First-principles data

- cubic HfCo2Ga (#221): DFT (PBEsol) net spin moment 0.28 μ_B/atom; vs measured: HfCo2Ga (Heusler): saturation moment per atom = 0.15 μB
- BaAg2SiTeS3 (Cm): r2SCAN+rVV10 electric field gradient (EFG) V_zz at silicon nuclei 1.62 ×10²¹ V/m², EFG asymmetry (Si) 0.50, electric field gradient (EFG) V_zz at tellurium nuclei 32.8 ×10²¹ V/m², EFG asymmetry (Te) 0.83
- orthorhombic TiPt2 (#71): DFT (r2SCAN) (remark: metallic, and in good metals electrons carry most of the heat) Pugh's ductility index (B/G) 2.88, longitudinal speed of sound 4.64 km/s, v_t 2.26 km/s, Debye sound velocity v_D 2.54 km/s, characteristic Debye temperature Θ 305 K, minimum lattice thermal conductivity 0.83 W/(m·K)
- La5Ni6In11 (Cmmm), (100) surface, ending in half a plane of Ni over 2 Ni: DFT (r2SCAN) E_vac − E_F 3.77 eV
- triclinic HPb2PF10 (#2): evGW@r2SCAN calculated width of the largest electronic gap close to E_F 9.417 eV, calculated gap between the highest occupied and lowest unoccupied levels 9.417 eV
- cubic ZrCoCuIn (#216): DFT (r2SCAN) interband ε_2 at 0.5 eV 46, interband ε_2 at 0.75 eV 38, interband ε_2 at 1 eV 48, interband ε_2 at 1.25 eV 32, interband ε_2 at 1.5 eV 20, interband ε_2 at 2 eV 16
- rhombohedral ordered SrMg1.5Zn0.5 (#166): DFT (r2SCAN) bulk modulus 29 GPa
- orthorhombic SrMgF4 (strontium magnesium fluoride) (#36), free carriers (electrons): r2SCAN + SOC peak relaxation-time-normalized power factor at 300 K 3.1 ×10¹⁰ W/(m K² s), peak relaxation-time-normalized power factor at 600 K 8.7 ×10¹⁰ W/(m K² s), peak relaxation-time-normalized power factor at 900 K 16 ×10¹⁰ W/(m K² s)
- triclinic Tl2SiSe3 (#2): r2SCAN and r2SCAN+rVV10 static k value 19.5
- triclinic Ag18Bi5IrSe18 (#1): r2SCAN+rVV10 net spin moment 0.00 μ_B/atom
- chalcopyrite CdSiAs2 (I-42d), at 300 K: DFT (r2SCAN) third- to second-order force ratio F_3/F_2 in percent at classical thermal displacements 18, percentage share of four-phonon interactions in the scattering of heat-conducting phonons 14, wave-like tunneling share of κ_L in percent 2
- triclinic Ta7Nb2Pd (#2): DFT (r2SCAN) plasma frequency ω_p 4.93 eV, RMS Fermi velocity 4.19 ×10⁵ m/s, ρλ 9.08 ×10⁻¹⁶ Ω m², minimum plasma frequency 3.68 eV, largest principal value of ω_p 6.24 eV, ρ_0λ along the best axis 5.76 ×10⁻¹⁶ Ω m²
- tetragonal TaRh2Ni (#123): DFT (LDA) formation energy from the elements -0.54 eV per atom
- tetragonal BaRhN (#131): hybrid DFT (HSE06) calculated band gap 0.00 eV
- tetragonal Li2TiF6 (lithium hexafluorotitanate) (#136), free carriers (electrons): HSE06 + SOC (remark: The electrons are so heavy that they may hop rather than move in bands, which the calculation assumes) thermopower at 600 K for a doping level of 1e+18 cm⁻³ -929 μV/K, thermopower at 600 K for a doping level of 1e+19 cm⁻³ -730 μV/K, thermopower at 600 K for a doping level of 1e+20 cm⁻³ -532 μV/K, thermopower at 600 K for a doping level of 1e+21 cm⁻³ -333 μV/K
- rhombohedral Mg3InGe8 (#166): DFT (PBEsol) lowest optical-branch frequency at the BZ center (negative for an imaginary mode) 35.96 cm-1